Computed values

tetragonal CuPd₇As₂ (space group I4/mmm, no. 139) / r²SCAN / mean Bader charge (Pd): -0.10 e / mean Bader charge (Cu): 0.30 e / mean Bader charge (As): 0.19 e
monoclinic cobalt digermanide (CoGe₂) (space group C2/m, no. 12) / r²SCAN / mean Bader charge (Co): -0.26 e / mean Bader charge (Ge): 0.13 e